At the r2SCAN meta-GGA level, BiAlO4 (space group Cmmm) shows a density of states effective mass for electrons of 0.18 m₀, an effective density of states at the conduction band edge at room temperature of 1.9e+18 cm⁻³, a hole effective mass m_h* of 1.5 m₀, a m_dh* of 1.5 m₀, an effective density of states for holes at room temperature of 4.5e+19 cm⁻³ and a VB1–VB2 splitting of 0.54 eV.

According to r2SCAN meta-GGA, K4O(NO2)2 (space group Ccce) has a density of states effective mass for electrons of 21 m₀, an effective density of states at the conduction band edge at room temperature of 2.4e+21 cm⁻³, an energy separation to the next conduction band of 0.00 eV, a hole effective mass m_h* of 2.0 m₀, a m_dh* of 7.1 m₀ and an effective density of states for holes at room temperature of 4.7e+20 cm⁻³.

At the r2SCAN+U+rVV10 level, CsSrMnBr5 (space group C2/c) shows a density of states effective mass for electrons of 0.24 m₀, an effective density of states at the conduction band edge at room temperature of 3e+18 cm⁻³, an energy difference from the first conduction band to the next with the same spin of 1.16 eV, a separation between the spin-up and spin-down conduction band minima of 0.32 eV, a hole effective mass m_h* of 2.3 m₀ and a m_dh* of 1.4 m₀.

At the r2SCAN meta-GGA level, BaSbF6 (space group C2/m) shows a density of states effective mass for electrons of 24 m₀, an effective density of states at the conduction band edge at room temperature of 3e+21 cm⁻³, an energy difference from the first conduction band to the next with the same spin of 3.70 eV, a hole effective mass m_h* of 22 m₀, a m_dh* of 21 m₀ and an effective density of states for holes at room temperature of 2.5e+21 cm⁻³.

According to r2SCAN meta-GGA, Li7AuN2 (space group Cmmm) has a density of states effective mass for electrons of 0.33 m₀, an effective density of states at the conduction band edge at room temperature of 4.7e+18 cm⁻³, an energy separation to the next conduction band of 1.89 eV, a hole effective mass m_h* of 0.33 m₀, a m_dh* of 0.45 m₀ and an effective density of states for holes at room temperature of 7.6e+18 cm⁻³.

At the r2SCAN+rVV10 level, BaSr5S6 (space group C2/m) shows a density of states effective mass for electrons of 1.0 m₀, an effective density of states at the conduction band edge at room temperature of 2.7e+19 cm⁻³, an energy separation to the next conduction band of 0.58 eV, a hole effective mass m_h* of 0.94 m₀, a m_dh* of 2.1 m₀ and an effective density of states for holes at room temperature of 7.6e+19 cm⁻³.

According to r2SCAN+rVV10, Rb2YNpTe4 (space group P2/m) has a density of states effective mass for electrons of 1.2 m₀, an effective density of states at the conduction band edge at room temperature of 3.1e+19 cm⁻³, an energy difference from the first conduction band to the next with the same spin of 0.00 eV, a hole effective mass m_h* of 1.3 m₀, a m_dh* of 1.3 m₀ and an effective density of states for holes at room temperature of 3.9e+19 cm⁻³.

At the r2SCAN+U level, Ag3FeF7 (space group Cm) shows a density of states effective mass for electrons of 3.3 m₀, an effective density of states at the conduction band edge at room temperature of 1.5e+20 cm⁻³, an energy difference from the first conduction band to the next with the same spin of 2.39 eV, a separation between the spin-up and spin-down conduction band minima of 1.95 eV, a hole effective mass m_h* of 8.2 m₀ and a m_dh* of 6.6 m₀.

At the r2SCAN+U level, tetragonal CuCr2O4 (space group I41/amd) shows a density of states effective mass for electrons of 5.3 m₀, an effective density of states at the conduction band edge at room temperature of 3.1e+20 cm⁻³, an energy difference from the first conduction band to the next with the same spin of 0.29 eV, a separation between the spin-up and spin-down conduction band minima of 2.19 eV, a hole effective mass m_h* of 3.5 m₀ and a m_dh* of 7.1 m₀.

According to r2SCAN meta-GGA, AgMgVO4 (space group I-4) has a density of states effective mass for electrons of 2.6 m₀, an effective density of states at the conduction band edge at room temperature of 1.1e+20 cm⁻³, an energy separation to the next conduction band of 0.34 eV, a hole effective mass m_h* of 8.2 m₀, a m_dh* of 21 m₀ and an effective density of states for holes at room temperature of 2.5e+21 cm⁻³.

According to r2SCAN+U+rVV10, MnO2 (space group R-3m) has a density of states effective mass for electrons of 2.0 m₀, an effective density of states at the conduction band edge at room temperature of 7.3e+19 cm⁻³, an energy difference from the first conduction band to the next with the same spin of 0.36 eV, a separation between the spin-up and spin-down conduction band minima of 0.63 eV, a hole effective mass m_h* of 4.2 m₀ and a m_dh* of 13 m₀.

At the r2SCAN+rVV10 level, TlHg3Sb2Br3 (space group Pbcm) shows a density of states effective mass for electrons of 0.47 m₀, an effective density of states at the conduction band edge at room temperature of 8.1e+18 cm⁻³, an energy separation to the next conduction band of 0.73 eV, a hole effective mass m_h* of 0.34 m₀, a m_dh* of 0.40 m₀ and an effective density of states for holes at room temperature of 6.4e+18 cm⁻³.

At the r2SCAN+rVV10 level, KZnAsSe3 (space group P21/m) shows a density of states effective mass for electrons of 0.62 m₀, an effective density of states at the conduction band edge at room temperature of 1.2e+19 cm⁻³, an energy separation to the next conduction band of 0.75 eV, a hole effective mass m_h* of 0.77 m₀, a m_dh* of 2.4 m₀ and an effective density of states for holes at room temperature of 9.2e+19 cm⁻³.

At the r2SCAN meta-GGA level, Zr2Ni2InBi (space group I-42d) shows a density of states effective mass for electrons of 1.6 m₀, an effective density of states at the conduction band edge at room temperature of 5.1e+19 cm⁻³, an energy separation to the next conduction band of 0.00 eV, a hole effective mass m_h* of 1.0 m₀, a m_dh* of 3.1 m₀ and an effective density of states for holes at room temperature of 1.4e+20 cm⁻³.

At the r2SCAN meta-GGA level, Ra2Ca(BO3)2 (space group C2/m) shows a density of states effective mass for electrons of 0.42 m₀, an effective density of states at the conduction band edge at room temperature of 6.8e+18 cm⁻³, an energy separation to the next conduction band of 0.66 eV, a hole effective mass m_h* of 3.1 m₀, a m_dh* of 6.9 m₀ and an effective density of states for holes at room temperature of 4.6e+20 cm⁻³.

At the r2SCAN+U level, AgUF6 (space group P42/mcm) shows a density of states effective mass for electrons of 21 m₀, an effective density of states at the conduction band edge at room temperature of 2.5e+21 cm⁻³, an energy difference from the first conduction band to the next with the same spin of 0.00 eV, a hole effective mass m_h* of 7.7 m₀, a m_dh* of 5.6 m₀ and an effective density of states for holes at room temperature of 3.3e+20 cm⁻³.

According to r2SCAN meta-GGA, CsRbRuF6 (space group P312) has a density of states effective mass for electrons of 22 m₀, an effective density of states at the conduction band edge at room temperature of 2.6e+21 cm⁻³, an energy difference from the first conduction band to the next with the same spin of 0.00 eV, a separation between the spin-up and spin-down conduction band minima of 1.85 eV, a m_dh* of 16 m₀ and an effective density of states for holes at room temperature of 1.6e+21 cm⁻³.

At the r2SCAN meta-GGA level, NASICON-type Li3In2(PO4)3 (space group R-3) shows a density of states effective mass for electrons of 0.57 m₀, an effective density of states at the conduction band edge at room temperature of 1.1e+19 cm⁻³, an energy separation to the next conduction band of 1.15 eV, a hole effective mass m_h* of 10 m₀, a m_dh* of 15 m₀ and an effective density of states for holes at room temperature of 1.4e+21 cm⁻³.

At the r2SCAN+U level, Rb2CuNiO4 (space group Fdd2) shows a density of states effective mass for electrons of 10 m₀, an effective density of states at the conduction band edge at room temperature of 7.9e+20 cm⁻³, an energy difference from the first conduction band to the next with the same spin of 0.00 eV, a hole effective mass m_h* of 3.5 m₀, a m_dh* of 5.6 m₀ and an effective density of states for holes at room temperature of 3.3e+20 cm⁻³.

According to r2SCAN+U, FeAsO4 (space group Pmn21) has a density of states effective mass for electrons of 21 m₀, an effective density of states at the conduction band edge at room temperature of 2.5e+21 cm⁻³, an energy difference from the first conduction band to the next with the same spin of 0.00 eV, a hole effective mass m_h* of 2.8 m₀, a m_dh* of 3.9 m₀ and an effective density of states for holes at room temperature of 1.9e+20 cm⁻³.

According to r2SCAN meta-GGA, CeCdPa2O8 (space group I-4m2) has a density of states effective mass for electrons of 14 m₀, an effective density of states at the conduction band edge at room temperature of 1.3e+21 cm⁻³, an energy separation to the next conduction band of 0.00 eV, a hole effective mass m_h* of 1.5 m₀, a m_dh* of 5.0 m₀ and an effective density of states for holes at room temperature of 2.8e+20 cm⁻³.

At the r2SCAN+rVV10 level, Ba2LaZnSe5 (space group Cmc21) shows a density of states effective mass for electrons of 5.7 m₀, an effective density of states at the conduction band edge at room temperature of 3.4e+20 cm⁻³, an energy difference from the first conduction band to the next with the same spin of 0.00 eV, a hole effective mass m_h* of 1.6 m₀, a m_dh* of 1.9 m₀ and an effective density of states for holes at room temperature of 6.7e+19 cm⁻³.

According to r2SCAN+rVV10, SrGeSe2 (space group Pmn21) has a density of states effective mass for electrons of 1.9 m₀, an effective density of states at the conduction band edge at room temperature of 6.7e+19 cm⁻³, an energy separation to the next conduction band of 0.14 eV, a hole effective mass m_h* of 0.72 m₀, a m_dh* of 2.2 m₀ and an effective density of states for holes at room temperature of 8.3e+19 cm⁻³.

According to r2SCAN meta-GGA, Bi2MoO6 (space group Pbca) has a density of states effective mass for electrons of 0.95 m₀, an effective density of states at the conduction band edge at room temperature of 2.3e+19 cm⁻³, an energy separation to the next conduction band of 0.00 eV, a hole effective mass m_h* of 2.5 m₀, a m_dh* of 7.8 m₀ and an effective density of states for holes at room temperature of 5.4e+20 cm⁻³.

At the r2SCAN+rVV10 level, LiTl2InCl6 (space group Fm-3m) shows a density of states effective mass for electrons of 0.55 m₀, an effective density of states at the conduction band edge at room temperature of 1e+19 cm⁻³, an energy separation to the next conduction band of 3.02 eV, a hole effective mass m_h* of 1.7 m₀, a m_dh* of 8.1 m₀ and an effective density of states for holes at room temperature of 5.8e+20 cm⁻³.

At the r2SCAN+rVV10 level, Ba3AsN (space group P63/mmc) shows a density of states effective mass for electrons of 0.75 m₀, an effective density of states at the conduction band edge at room temperature of 1.6e+19 cm⁻³, an energy separation to the next conduction band of 0.00 eV, a hole effective mass m_h* of 0.37 m₀, a m_dh* of 0.38 m₀ and an effective density of states for holes at room temperature of 5.8e+18 cm⁻³.

At the r2SCAN meta-GGA level, Ce3BeCrS7 (space group P63) shows a density of states effective mass for electrons of 3.9 m₀, an effective density of states at the conduction band edge at room temperature of 1.9e+20 cm⁻³, an energy difference from the first conduction band to the next with the same spin of 0.00 eV, a separation between the spin-up and spin-down conduction band minima of 0.11 eV, a m_dh* of 24 m₀ and an effective density of states for holes at room temperature of 3e+21 cm⁻³.

According to r2SCAN meta-GGA, Tl2Al2Sb2O7 (space group P-3m1) has a density of states effective mass for electrons of 0.89 m₀, an effective density of states at the conduction band edge at room temperature of 2.1e+19 cm⁻³, an energy separation to the next conduction band of 0.99 eV, a hole effective mass m_h* of 8.1 m₀, a m_dh* of 21 m₀ and an effective density of states for holes at room temperature of 2.4e+21 cm⁻³.

According to r2SCAN+U, MnV2O6 (space group P-31m) has a density of states effective mass for electrons of 9.0 m₀, an effective density of states at the conduction band edge at room temperature of 6.8e+20 cm⁻³, an energy difference from the first conduction band to the next with the same spin of 0.03 eV, a hole effective mass m_h* of 3.4 m₀, a m_dh* of 11 m₀ and an effective density of states for holes at room temperature of 9.5e+20 cm⁻³.

According to r2SCAN+rVV10, SrHgNpBr6 (space group P312) has a density of states effective mass for electrons of 8.0 m₀, an effective density of states at the conduction band edge at room temperature of 5.7e+20 cm⁻³, an energy difference from the first conduction band to the next with the same spin of 0.00 eV, a separation between the spin-up and spin-down conduction band minima of 0.71 eV, a hole effective mass m_h* of 1.4 m₀ and a m_dh* of 0.81 m₀.

According to r2SCAN meta-GGA, LiSnF3 (space group R3m) has a density of states effective mass for electrons of 1.3 m₀, an effective density of states at the conduction band edge at room temperature of 3.6e+19 cm⁻³, an energy separation to the next conduction band of 2.69 eV, a hole effective mass m_h* of 2.3 m₀, a m_dh* of 5.3 m₀ and an effective density of states for holes at room temperature of 3.1e+20 cm⁻³.

According to r2SCAN meta-GGA, GeO2 (space group R32) has a density of states effective mass for electrons of 0.48 m₀, an effective density of states at the conduction band edge at room temperature of 8.4e+18 cm⁻³, an energy separation to the next conduction band of 3.35 eV, a hole effective mass m_h* of 2.8 m₀, a m_dh* of 2.7 m₀ and an effective density of states for holes at room temperature of 1.1e+20 cm⁻³.